We ran DFT (r2SCAN) on Sr<sub>2</sub>CaGa (space group P4/mmm) and found that its first-neighbor distance r(Sr–Ga) is 3.34 Å and its shortest Ca–Ca distance is 3.95 Å.
When Ag3CuBr6 (space group P21/c) is calculated with r2SCAN+rVV10, the first-neighbor distance r(Cu–Br) is 2.43 Å and the first-neighbor distance r(Ag–Br) is 2.62 Å.
When TiCuZn<sub>11</sub> (space group C2/m) is calculated with DFT (r2SCAN), the first-neighbor distance r(Cu–Zn) is 2.48 Å, the shortest Zn–Zn distance is 2.50 Å and the first-neighbor distance r(Ti–Zn) is 2.97 Å.
We ran DFT (r2SCAN) on Ba2NbMoN5 (space group Cmc21) and found that its first-neighbor distance r(Mo–N) is 1.76 Å, its first-neighbor distance r(Nb–N) is 1.82 Å and its first-neighbor distance r(Ba–N) is 2.74 Å.